Formula	Symmetry	Functional	Result
Cs3SrCu4(SO4)8	P1	r2SCAN+U	unit cell volume 692.6 Å³; number of atoms in the cell 48
spinel Zn2SiO4	-	OFR2	unit cell volume 543.5 Å³; number of atoms in the cell 56
LiClO2	P42/ncm	DFT-r2SCAN	unit-cell volume 228.2 Å³; number of formula units Z 4
Ge4MgSSe4	R3m	SOGGA11	volume of the conventional unit cell (hexagonal axes, 30 atoms) 610.3 Å³
Hf2InC MAX phase	-	B3LYP	unit cell volume (Z = 2) 145.0 Å³
ordered Ga0.2In0.8Sb	Imm2	PBE+D4	volume of the conventional unit cell 678.5 Å³; number of atoms in the cell 20
AuSn2Bi	R-3m	DFT-r2SCAN	unit cell volume (hexagonal axes) 341.8 Å³; number of atoms in the cell 12
TiMo3W2PtAl	Pm	DFT-r2SCAN	unit cell volume 123.6 Å³; number of atoms in the cell 8
Sr4Th8Sn3Bi4Sb5	P3m1	r2SCAN+rVV10	unit cell volume 829.4 Å³; number of atoms in the cell 24
Ni3AuIn2	I4mm	DFT-PBE	volume of the conventional unit cell (12 atoms) 198.2 Å³
Al4SbAs3	P-43m	r2SCAN+rVV10	unit cell volume 194.1 Å³; number of formula units Z 1
TiCl2F2	I4/mmm	r2SCAN+rVV10	volume of the unit cell 207.1 Å³; number of formula units Z 2
alpha-NaVO3	C2/c	DFT-r2SCAN	cell volume 554.0 Å³; number of formula units Z 8
PtH4	I41md	PET-OMAD-S (machine-learned potential)	cell volume V 158.1 Å³; number of atoms in the cell 20
BeZnTe2	Pmn21	PET-OMat-S+D3(BJ) (machine-learned potential)	cell volume V (Z = 2) 198.3 Å³
La3B4	Immm	DFT-r2SCAN	volume of the conventional unit cell (14 atoms) 277.1 Å³
ZrTiSi	I4/mmm	DFT-PBEsol	unit cell volume 204.7 Å³; number of atoms in the cell 12
TiS2	Pa-3	GFN1-xTB (tight binding)	conventional cell volume (Z = 4) 198.2 Å³
BaCaTi2O6	Amm2	DFT-PBE	cell volume (20 atoms) 254.0 Å³
Sn2Sc2SeTe4	Cm	DFT-PBE	conventional cell volume 562.4 Å³; number of formula units Z 2; volume per atom 31.24 Å³
KZn2(BO3)Cl2	R32	DFT-r2SCAN	unit cell volume (hexagonal axes) 559.4 Å³; number of formula units Z 3
Rh3Ag	P4/mmm	MACE-MPA-0 (machine-learned potential)	unit cell volume (4 atoms) 60.14 Å³; volume per atom 15.04 Å³
CdZnSeS	I212121	DFT-r2SCAN	unit cell volume 381.4 Å³; number of formula units Z 4; volume per atom 23.84 Å³
HfZrMo2Si2	Cm	vdW-DF-cx	unit cell volume 195.4 Å³; number of formula units Z 2